{"compound": "Pt3AuBi8", "space_group": "R-3", "method": "r2SCAN, harmonic", "vibrational entropy S_vib at 298 K (r2SCAN) [J/(mol K)]": 570, "r2SCAN wavenumber of the highest optical mode at Γ excluding the non-analytical term [cm⁻¹]": 141, "r2SCAN most negative phonon frequency (0 if no imaginary modes) [cm⁻¹]": 0, "lowest Γ-point optical phonon frequency (r2SCAN, negative if imaginary) [cm⁻¹]": 42, "average phonon frequency (r2SCAN) [cm⁻¹]": 92, "phonon zero-point energy computed with the r2SCAN functional [meV atom⁻¹]": 17.2}
{"compound": "Y6UO12", "space_group": "R-3", "method": "r2SCAN, harmonic", "vibrational entropy S_vib at 298 K (r2SCAN) [J/(mol K)]": 391, "r2SCAN wavenumber of the highest optical mode at Γ excluding the non-analytical term [cm⁻¹]": 729, "r2SCAN most negative phonon frequency (0 if no imaginary modes) [cm⁻¹]": 0, "lowest Γ-point optical phonon frequency (r2SCAN, negative if imaginary) [cm⁻¹]": 115, "average phonon frequency (r2SCAN) [cm⁻¹]": 322, "phonon zero-point energy computed with the r2SCAN functional [meV atom⁻¹]": 59.8}
{"compound": "Sc2GeN", "space_group": "P63/mmc", "method": "r2SCAN, harmonic", "vibrational entropy S_vib at 298 K (r2SCAN) [J/(mol K)]": 96.0, "r2SCAN wavenumber of the highest optical mode at Γ excluding the non-analytical term [cm⁻¹]": 473, "r2SCAN most negative phonon frequency (0 if no imaginary modes) [cm⁻¹]": 0, "lowest Γ-point optical phonon frequency (r2SCAN, negative if imaginary) [cm⁻¹]": 91, "average phonon frequency (r2SCAN) [cm⁻¹]": 277, "phonon zero-point energy computed with the r2SCAN functional [meV atom⁻¹]": 51.5}
{"compound": "SrZr5O11", "space_group": "Cmcm", "method": "r2SCAN, harmonic", "vibrational entropy S_vib at 298 K (r2SCAN) [J/(mol K)]": 345, "r2SCAN wavenumber of the highest optical mode at Γ excluding the non-analytical term [cm⁻¹]": 840, "r2SCAN most negative phonon frequency (0 if no imaginary modes) [cm⁻¹]": 0, "lowest Γ-point optical phonon frequency (r2SCAN, negative if imaginary) [cm⁻¹]": 49, "average phonon frequency (r2SCAN) [cm⁻¹]": 343, "phonon zero-point energy computed with the r2SCAN functional [meV atom⁻¹]": 63.9}